Computed values

With r²SCAN + spin-orbit coupling, we obtain for monoclinic RbTaS₃ (space group P2₁/m, #11) a SOC-induced valence-band spin splitting of 0.00 meV, a linear spin-splitting coefficient for holes of 0.00 eV Å, a spin splitting Δ$_{CB}$ of 0.00 meV and a CB spin-splitting coefficient α of 0.00 eV Å.

Calculations on GaRb$_3$P$_2$O$_8$ (space group C2/m) with GGA-PBEsol (remark: doubtful) yield a reciprocal of the direction-averaged inverse hole effective mass of 2.135 m₀.

Calculations on TaTiS$_3$Se (space group P3m1) with rVV10 yield a formation energy per atom of -1.20 eV per atom.

Calculations on the niobium vanadium boride Nb$_2$VB$_4$ (space group Immm) with r²SCAN yield an intensity reflection coefficient at 450 nm of 49 %, an intensity reflection coefficient at 550 nm of 51 %, an intensity reflection coefficient at 633 nm of 50 % and an intensity reflection coefficient at 650 nm of 50 %.